Calculated properties

Calculations on C$_{32}$H$_{28}$N$_2$O$_6$S$_2$ (No. 2) with r2SCAN+rVV10 yield a unit cell volume of 662.2 Å³ and a number of formula units Z of 1. With DFT (LDA), we obtain for Pb2OSe (P-4m2) a volume of the conventional unit cell (Z = 1) of 91.65 Å³ and a volume per atom of 22.91 Å³. With DFT (PBEsol), we obtain for KFeBr4 (P4/mmm, no. 123) a unit-cell volume (Z = 1) of 202.5 Å³. With vdW-DF3-opt2, we obtain for SbTe (No. 225) a unit-cell volume of 249.4 Å³ and a number of formula units Z of 4. Calculations on Ru$_2$Pt (No. 187) with DFT (r2SCAN) yield a unit cell volume of 84.71 Å³, a number of formula units Z of 2 and a volume per atom of 14.12 Å³. With WC, we obtain for TiPtNiHg (I-4m2) a volume of the conventional unit cell (Z = 2) of 119.4 Å³ and a volume per atom of 14.93 Å³. Calculations on Mg$_7$Zn (No. 187) with MACE-MPA-0 (machine-learned potential) yield a conventional cell volume (8 atoms) of 172.9 Å³. With r2SCAN+D3(BJ), we obtain for Cd$_2$HgSeTe$_2$ (No. 1) a unit cell volume of 195.2 Å³ and a number of formula units Z of 1. Calculations on SrAg$_2$Si$_2$ (No. 139) with DFT (LDA) yield a volume of the unit cell (Z = 2) of 190.3 Å³ and a volume per atom of 19.03 Å³. Calculations on MgLaNi$_2$P$_2$ (No. 164) with N12 yield a cell volume (6 atoms) of 91.03 Å³. With PET-OMat-S (machine-learned potential), we obtain for Co$_6$PdPt$_3$Ni$_4$ (No. 1) a cell volume V of 172.1 Å³ and a number of atoms in the cell of 14. Calculations on La$_3$Ta$_2$P$_2$N$_4$ (No. 139) with DFT (r2SCAN) yield a unit-cell volume (22 atoms) of 381.7 Å³. With DFT (r2SCAN), we obtain for LaScAlGaO6 (R3) a unit cell volume (hexagonal axes, Z = 3) of 325.6 Å³. With MACE-MPA-0 (machine-learned potential), we obtain for gamma-TiAl (P4/mmm) a volume of the unit cell (Z = 1) of 32.30 Å³ and a volume per atom of 16.15 Å³. Calculations on Ba$_2$Al$_2$Ge$_3$ (No. 12) with DFT (r2SCAN) yield a unit cell volume (28 atoms) of 774.5 Å³ and a volume per atom of 27.66 Å³. With r2SCAN+rVV10, we obtain for AgMgF$_3$ (No. 62) a conventional cell volume of 233.6 Å³ and a number of formula units Z of 4. Calculations on CsCl-type LaAg (Pm-3m) with DFT (r2SCAN) yield a conventional cell volume of 55.58 Å³, a number of atoms in the cell of 2 and a volume per atom of 27.79 Å³. With rev-vdW-DF2, we obtain for Ga$_3$SbB$_2$N$_6$ (No. 156) a unit cell volume of 140.1 Å³ and a number of formula units Z of 1. With DFT (PBE), we obtain for Mg$_7$Bi (No. 187) a conventional cell volume of 191.0 Å³ and a number of formula units Z of 1. With DFT (r2SCAN), we obtain for HfIrPd$_2$ (No. 123) a unit-cell volume (4 atoms) of 62.44 Å³ and a volume per atom of 15.61 Å³. With r2SCAN+U, we obtain for Y$_2$MnFeO$_6$ (No. 14) a volume of the conventional unit cell (Z = 2) of 226.0 Å³. Calculations on orthorhombic barium fluoride with DFT (r2SCAN) yield a unit cell volume of 214.6 Å³ and a number of atoms in the cell of 12. With hybrid DFT (HSE06), we obtain for PbTiS$_3$ (No. 99) a volume of the unit cell of 123.4 Å³, a number of atoms in the cell of 5 and a volume per atom of 24.67 Å³. With DFT (r2SCAN), we obtain for Hf$_3$Ir$_6$Zn$_2$Ga (No. 71) a cell volume V of 371.8 Å³ and a number of formula units Z of 2. Calculations on K$_2$ScSi$_4$O$_{10}$F (No. 87) with DFT (r2SCAN) yield a unit cell volume of 1029 Å³, a number of formula units Z of 4 and a volume per atom of 14.29 Å³. Calculations on GaAlN$_2$ (No. 12) with PBEsol+D3 yield a volume of the conventional unit cell (16 atoms) of 187.0 Å³. With DFT (PBEsol), we obtain for silver thiophosphate (Ag$_3$PS$_4$) (No. 31) a unit cell volume (Z = 2) of 330.3 Å³ and a volume per atom of 20.64 Å³. Calculations on Y$_6$ZnAg (No. 139) with r2SCAN+SOC yield a volume of the conventional unit cell of 456.7 Å³ and a number of formula units Z of 2. With rVV10, we obtain for AlGaF$_6$ (No. 148) a unit cell volume (hexagonal axes) of 270.8 Å³ and a number of formula units Z of 3. Calculations on Cs$_2$SnCl$_4$Br$_2$ (No. 139) with DFT (PBEsol) yield a cell volume of 582.1 Å³ and a number of formula units Z of 2. Calculations on W (Im-3m) with DFT (PBE) yield a unit cell volume of 32.06 Å³ and a number of atoms in the cell of 2. With SevenNet-0 (machine-learned potential), we obtain for SrLaCu$_{10}$ (No. 191) a conventional cell volume (12 atoms) of 190.7 Å³ and a volume per atom of 15.89 Å³.